Calculated properties

DFT (PBEsol) predicts that monoclinic Y₈CoAg₂ (C2/m) (+0.75% uniaxial strain along [001]) has a cell volume per atom of 25.6 Å^3/atom.